Calculations on La6ON5 (space group C2/m) with DFT-r2SCAN yield a shear modulus of 70.3 GPa, a Young's modulus of 179 GPa, a Poisson ratio of 0.27, a density of 6.93 g/cm³, a hydrostatic bulk modulus of 132 GPa and a universal anisotropy index of 0.00.
Calculations on ZnMnO3 (space group R-3) with r²SCAN+rVV10 yield a shear modulus of 67 GPa and a Young's modulus of 182 GPa.
Measurements on YAgSe2 (orthorhombic, AgErSe2 type, P212121) find a density of 5.79 g/cm³ (X-ray density). With DFT-r2SCAN, we obtain for YAgSe2 (space group P-3m1) a shear modulus of 17.4 GPa, a Young's modulus of 47.6 GPa, a Poisson ratio of 0.37, a density of 6.10 g/cm³, a hydrostatic bulk modulus of 60.9 GPa and a universal anisotropy index of 3.6.
Calculations on Tm4Ni2InGe4 (space group C2/m) with DFT-r2SCAN yield a shear modulus of 63.8 GPa, a Young's modulus of 158 GPa, a Poisson ratio of 0.24, a density of 9.54 g/cm³, a hydrostatic bulk modulus of 101 GPa and a universal anisotropy index of 0.22.